Calculations on In3Sr2Ba3 (space group Immm) with r2SCAN yield a net spin moment of 0.00 μB/atom.

With r2SCAN, we obtain for Ru2ScSi2 (space group I4/mmm) a volume of 15.7 Å^3/atom.

With r2SCAN, we obtain for Rh2RuLa4 (space group C2/m) a plasma energy ħω_p of 2.6 eV, a ⟨v_F²⟩^(1/2) of 0.39 ×10⁶ m/s, a N_↑(E_F) + N_↓(E_F) of 0.46 per eV per atom, a total e–ph coupling constant of 0.40, an electron–phonon transport coupling constant λ_tr of 0.40 and a λ_tr-weighted median phonon energy of 8.7 meV.

Calculations on SnPb2SSe2 (space group P-3m1) with PET-MAD-S 1.6 (machine-learned potential) (remark: without LO-TO splitting) yield a maximum zone-center phonon frequency (no LO-TO splitting) of 193 cm-1.

Calculations on GeSb2S7 (space group P-1) with r2SCAN+rVV10 yield a volume of 26.4 Å^3/atom.

With r2SCAN+U, we obtain for CoAgF3 (space group R-3c) an average QTAIM charge of Ag of 0.80 e, an average QTAIM charge of Co of 1.55 e and an average QTAIM charge of F of -0.78 e.

Calculations on FeMn (space group Pmmn) with r2SCAN yield a K_0 of 120 GPa.

With MS-PBEl, we obtain for PdPtTi2 (space group P4/mmm) a calculated VBM–CBM gap of 0.00 eV.